Simulation summary

crystal; symmetry; case; method; remark; result
RhSr2F7; P2_1/c, No. 14; -; r2SCAN meta-GGA; -; cell volume per atom 14 Å3/atom
Bi2GeSe4; R3m; electrons; r2SCAN with spin–orbit coupling; The undoped crystal's own electrons and holes change the coefficient by 10 μV/K or more up to 10¹⁹ per cm³ at 300 K, up to 10²⁰ at 600 K and up to 10²⁰ at 900 K, and the second set's often at heavier doping and lower temperature too. Those values, of which some even have their sign reversed, hang on the overlap, and on giving electrons and holes the same relaxation time. r2SCAN can close a real gap. HSE06 gives these bands a gap of 0.03 eV; peak thermoelectric power factor per relaxation time at 900 K for a thermopower magnitude of 100 μV/K or more 36 ×10¹⁰ W/(m K² s)
β-O; R-3m, No. 166; -; r2SCAN+D3(BJ); doubtful: the pseudopotential, basis or grid may have caused an error; cell volume per atom 17 Å3/atom
Au2Pt; C2/m, No. 12; -; r2SCAN meta-GGA; -; mean density of states in a window of roughly ±0.2 eV centred on E_F 0.468 states/eV per atom
La3Al2Si2; Immm; -; r2SCAN meta-GGA; -; cell volume per atom 26 Å3/atom
Ni2MgO4; I4_1/a, No. 88; (110)-layered antiferromagnetic order; DFT-LDA; doubtful: it includes the strain energy of another functional's geometry; total energy minus that of the run with ferromagnetic starting moments 23.21 meV per Ni atom
amorphous Ti0.7Al0.3O1.85/InGaP2 interface; -; -; r2SCAN with hybrid band edges; "a learned potential made the glass; this method failed its lab check"; "CBO (barrier for electrons) 0.91 eV; VBO (barrier for holes) 2.639 eV"
NbCu3Se2S2; Cmm2, No. 35; Mg on the Cu site, Wyckoff 4c, x = 0.25, y = 0.25, z = 0.48, in the chemical potential limit that most favors the defect; r2SCAN with HSE06 band edges; further charges may be stable; formation energy for E_F in the middle of the band gap 1.70 eV
Co2TaTi; Fm-3m, No. 225; -; r2SCAN meta-GGA; -; "local magnetic moment on Ti 0.05 μ_B; local magnetic moment on Ta 0.04 μ_B; local magnetic moment on Co 1.50 μ_B"
DyLi2IO6; R-3, No. 148; -; r2SCAN meta-GGA; -; "density of states effective mass for electrons 2.1 m_0; 300 K effective density of conduction-band states N_C 7.8e+19 per cm³; energy offset of the second conduction band from the first 3.37 eV; hole effective mass m_p* 4.7 m_0; density-of-states mass m_d* for holes 13 m_0; VB effective density of states at room temperature 1.2e+21 per cm³"
VAgCaO4; Pnma, No. 62; temperature: 300 K; r2SCAN meta-GGA; -; cubic-to-harmonic force ratio in percent at classical thermal displacements 16
LiSrAl3N4; P-1; -; r2SCAN meta-GGA; -; "effective mass of holes at an angle of 20° to [01−1] 1.2 m_0; hole eff. mass (32° from bc-plane normal) 1.3 m_0; effective mass of holes at an angle of 12° to [111] 1.5 m_0"